Simulation summary

tetragonal Cu₂MgO₄ (I4₁/a, No. 88), temperature: 300 K
functional: DFT-r2SCAN
lattice thermal conductivity (a): 6.3 W/(m K)
lattice thermal conductivity (b): 6.3 W/(m K)
lattice thermal conductivity (c): 5.8 W/(m K)

triclinic cupric tungstate, temperature: 600 K
functional: DFT-r2SCAN
lattice thermal conductivity (a): 3.0 W/(m K)
lattice thermal conductivity (b): 4.5 W/(m K)
lattice thermal conductivity (c): 2.6 W/(m K)

rhombohedral K₂Mn₃(HPO₃)₄ (R-3m, No. 166), temperature: 300 K
functional: r2SCAN+U
lattice thermal conductivity: 2.6 W/(m K)
isotopically pure lattice thermal conductivity: 2.7 W/(m K)
lattice thermal conductivity in 100 nm grains: 2.3 W/(m K)
lattice thermal diffusivity: 1.2 mm²/s
isochoric heat capacity: 2.17 MJ/(m³ K)
heat capacity weighted anharmonic linewidth percent of frequency: 3.7

trigonal strontium zincate (P3₁21, No. 152), temperature: 300 K
functional: DFT-r2SCAN
lattice thermal conductivity (a): 1.7 W/(m K)
lattice thermal conductivity (b): 1.7 W/(m K)
lattice thermal conductivity (c): 2.1 W/(m K)

KNdGeS4 (P21), at 600 K
functional: r2SCAN+rVV10
lattice thermal conductivity (a): 0.75 W/(m K)
lattice thermal conductivity (b): 0.60 W/(m K)
lattice thermal conductivity (c): 0.39 W/(m K)

trigonal InGeTe₃ (P-31m, No. 162), temperature: 600 K
functional: r2SCAN+rVV10
lattice thermal conductivity: 0.89 W/(m K)
isotopically pure lattice thermal conductivity: 0.90 W/(m K)
lattice thermal conductivity in 100 nm grains: 0.72 W/(m K)
lattice thermal diffusivity: 0.69 mm²/s
isochoric heat capacity: 1.29 MJ/(m³ K)
heat capacity weighted anharmonic linewidth percent of frequency: 6.3

cubic trithorium tetraphosphide (I-43d, No. 220), temperature: 600 K
functional: DFT-r2SCAN
lattice thermal conductivity: 2.2 W/(m K)
isotopically pure lattice thermal conductivity: 2.2 W/(m K)
lattice thermal conductivity in 100 nm grains: 1.7 W/(m K)
lattice thermal diffusivity: 1.3 mm²/s
isochoric heat capacity: 1.74 MJ/(m³ K)
heat capacity weighted anharmonic linewidth percent of frequency: 2.4

orthorhombic SrYO(BO₃) (Pnma, No. 62), temperature: 600 K
functional: DFT-r2SCAN
lattice thermal conductivity (a): 1.7 W/(m K)
lattice thermal conductivity (b): 2.5 W/(m K)
lattice thermal conductivity (c): 1.7 W/(m K)

monoclinic La₁₃Gd₃O₂₄ (C2, No. 5), temperature: 600 K
functional: DFT-r2SCAN
lattice thermal conductivity (a): 3.1 W/(m K)
lattice thermal conductivity (b): 3.2 W/(m K)
lattice thermal conductivity (c): 3.1 W/(m K)

hexagonal Zn₂Sn₃O₈ (P6₃mc, No. 186), temperature: 300 K
functional: DFT-r2SCAN
lattice thermal conductivity: 7.9 W/(m K)
isotopically pure lattice thermal conductivity: 8.0 W/(m K)
lattice thermal conductivity in 100 nm grains: 4.7 W/(m K)
lattice thermal diffusivity: 3.0 mm²/s
isochoric heat capacity: 2.63 MJ/(m³ K)
heat capacity weighted anharmonic linewidth percent of frequency: 1.6

orthorhombic LaYTe₃ (Cmcm, No. 63), temperature: 600 K
functional: r2SCAN+rVV10
lattice thermal conductivity (a): 0.96 W/(m K)
lattice thermal conductivity (b): 0.55 W/(m K)
lattice thermal conductivity (c): 0.69 W/(m K)

Sr2CaRhO6 (P21/c), at 300 K
functional: DFT-r2SCAN
lattice thermal conductivity (a): 2.3 W/(m K)
lattice thermal conductivity (b): 2.2 W/(m K)
lattice thermal conductivity (c): 2.6 W/(m K)

orthorhombic YMnS₃ (Pnma, No. 62), temperature: 600 K
functional: DFT-r2SCAN
lattice thermal conductivity (a): 0.94 W/(m K)
lattice thermal conductivity (b): 1.1 W/(m K)
lattice thermal conductivity (c): 0.98 W/(m K)

Ba2La2ZnW2O12 (R-3), at 300 K
functional: DFT-r2SCAN
lattice thermal conductivity (a): 2.5 W/(m K)
lattice thermal conductivity (b): 2.5 W/(m K)
lattice thermal conductivity (c): 1.8 W/(m K)

orthorhombic TbWB₄ (Pbam, No. 55), temperature: 600 K
functional: DFT-r2SCAN
lattice thermal conductivity: 15 W/(m K)
isotopically pure lattice thermal conductivity: 16 W/(m K)
lattice thermal conductivity in 100 nm grains: 8.3 W/(m K)
lattice thermal diffusivity: 4.5 mm²/s
isochoric heat capacity: 3.44 MJ/(m³ K)
heat capacity weighted anharmonic linewidth percent of frequency: 0.95

Ba2HfZrO6 (Fm-3m), at 300 K
functional: DFT-r2SCAN
lattice thermal conductivity: 5.4 W/(m K)
isotopically pure lattice thermal conductivity: 5.4 W/(m K)
lattice thermal conductivity in 100 nm grains: 4.6 W/(m K)
lattice thermal diffusivity: 2.3 mm²/s
isochoric heat capacity: 2.35 MJ/(m³ K)
heat capacity weighted anharmonic linewidth percent of frequency: 2.8

Ba3MgGeN4 (Pnna), at 600 K
functional: DFT-r2SCAN
lattice thermal conductivity: 1.3 W/(m K)
isotopically pure lattice thermal conductivity: 1.4 W/(m K)
lattice thermal conductivity in 100 nm grains: 1.2 W/(m K)
lattice thermal diffusivity: 0.63 mm²/s
isochoric heat capacity: 2.13 MJ/(m³ K)
heat capacity weighted anharmonic linewidth percent of frequency: 5.0

monoclinic Zn₂TiF₈ (C2/m, No. 12), temperature: 300 K
functional: DFT-r2SCAN
lattice thermal conductivity: 3.1 W/(m K)
isotopically pure lattice thermal conductivity: 3.1 W/(m K)
lattice thermal conductivity in 100 nm grains: 2.5 W/(m K)
lattice thermal diffusivity: 1.0 mm²/s
isochoric heat capacity: 2.95 MJ/(m³ K)
heat capacity weighted anharmonic linewidth percent of frequency: 5.7

tetragonal BaSr₂Fe₂O₆ (I4/mmm, No. 139), temperature: 300 K
functional: r2SCAN+U
lattice thermal conductivity (a): 4.5 W/(m K)
lattice thermal conductivity (b): 4.5 W/(m K)
lattice thermal conductivity (c): 3.9 W/(m K)

monoclinic PrY₃S₆ (P2₁/m, No. 11), temperature: 300 K
functional: DFT-r2SCAN
lattice thermal conductivity (a): 2.5 W/(m K)
lattice thermal conductivity (b): 4.7 W/(m K)
lattice thermal conductivity (c): 3.2 W/(m K)

NaCrSeS (R3m), at 300 K
functional: DFT-r2SCAN
lattice thermal conductivity: 6.6 W/(m K)
isotopically pure lattice thermal conductivity: 6.8 W/(m K)
lattice thermal conductivity in 100 nm grains: 5.1 W/(m K)
lattice thermal diffusivity: 3.3 mm²/s
isochoric heat capacity: 1.99 MJ/(m³ K)
heat capacity weighted anharmonic linewidth percent of frequency: 1.2

monoclinic copper difluoride (P2₁/c, No. 14), temperature: 300 K
functional: DFT-r2SCAN
lattice thermal conductivity (a): 5.2 W/(m K)
lattice thermal conductivity (b): 6.0 W/(m K)
lattice thermal conductivity (c): 10 W/(m K)

Ni3Cr2O8 (C2221), at 600 K
functional: r2SCAN+U
lattice thermal conductivity (a): 4.9 W/(m K)
lattice thermal conductivity (b): 4.1 W/(m K)
lattice thermal conductivity (c): 5.7 W/(m K)

orthorhombic Ga₂SiO₄F₂ (Pnma, No. 62), temperature: 300 K
functional: DFT-r2SCAN
lattice thermal conductivity: 12 W/(m K)
isotopically pure lattice thermal conductivity: 12 W/(m K)
lattice thermal conductivity in 100 nm grains: 6.0 W/(m K)
lattice thermal diffusivity: 4.3 mm²/s
isochoric heat capacity: 2.82 MJ/(m³ K)
heat capacity weighted anharmonic linewidth percent of frequency: 1.3